DFT results

r2SCAN predicts that Sc2PdGa in P4/mmm, #123 has a unscreened plasma energy of free electrons of 4.58 eV, a least unscreened plasma energy over polarisations of 4.41 eV, a lowest plasmon of 12.68 eV, a plasmonic quality −ε1/ε2 at 633 nm of 0.08, a sunlight absorbed by an opaque piece of 46 % and a daylight through a 10 nm film of 37 %.

r2SCAN gives Mg2RhIn in P63/mmc a unscreened plasma energy of free electrons of 5.70 eV, a least unscreened plasma energy over polarisations of 5.03 eV, a lowest plasmon of 12.85 eV, a plasmonic quality −ε1/ε2 at 633 nm of 0.09, a sunlight absorbed by an opaque piece of 36 % and a daylight through a 10 nm film of 32 %.

r2SCAN gives La2AuGe3 in Imm2, #44 a unscreened plasma energy of free electrons of 3.55 eV, a least unscreened plasma energy over polarisations of 3.04 eV, a lowest plasmon of 13.16 eV, a sunlight absorbed by an opaque piece of 48 %, a daylight through a 10 nm film of 28 % and a width of hyperbolic range of 0.00 eV.

r2SCAN predicts that V3CrIr4 in Cmmm, #65 has a unscreened plasma energy of free electrons of 4.19 eV, a least unscreened plasma energy over polarisations of 3.85 eV, a lowest plasmon of 12.57 eV, a sunlight absorbed by an opaque piece of 37 %, a daylight through a 10 nm film of 11 % and a width of hyperbolic range of 0.00 eV.

r2SCAN predicts that ScAlSn in Cmcm, #63 has a unscreened plasma energy of free electrons of 4.07 eV, a least unscreened plasma energy over polarisations of 3.75 eV, a lowest plasmon of 14.63 eV, a sunlight absorbed by an opaque piece of 42 %, a daylight through a 10 nm film of 21 % and a width of hyperbolic range of 0.00 eV.

r2SCAN gives CaPd4 in Imma a unscreened plasma energy of free electrons of 4.05 eV, a least unscreened plasma energy over polarisations of 3.42 eV, a lowest plasmon of 8.78 eV, a plasmonic quality −ε1/ε2 at 633 nm of 0.24, a sunlight absorbed by an opaque piece of 39 % and a daylight through a 10 nm film of 27 %.

r2SCAN gives Sc3Ag2Al7 in R-3m a unscreened plasma energy of free electrons of 3.58 eV, a least unscreened plasma energy over polarisations of 3.41 eV, a lowest plasmon of 14.57 eV, a sunlight absorbed by an opaque piece of 42 %, a daylight through a 10 nm film of 17 % and a width of hyperbolic range of 0.00 eV.

r²SCAN+rVV10 gives LaSn2Bi in P4/mmm, #123 a unscreened plasma energy of free electrons of 6.91 eV, a least unscreened plasma energy over polarisations of 6.40 eV, a lowest plasmon of 12.86 eV, a plasmonic quality −ε1/ε2 at 633 nm of 0.61, a sunlight absorbed by an opaque piece of 26 % and a daylight through a 10 nm film of 21 %.